DFT results

compound; symmetry; theory; result
C20H18O8; P-1, No. 2; r2SCAN+rVV10; distance to the next valence band 0.70 eV
C6H3Cl3O; P2_1/c, No. 14; r2SCAN+rVV10; "electrons per atom (filled shells, Cl 3p) 5.1; band centre from the valence band top (filled shells, Cl 3p) -3.47 eV"
C6H4BCl3N2S; C2/m, No. 12; HSE06+D3(BJ); volume 14.1 Å³ per atom
CsYCdCl6; P312; r²SCAN; energy of formation -2.16 eV per atom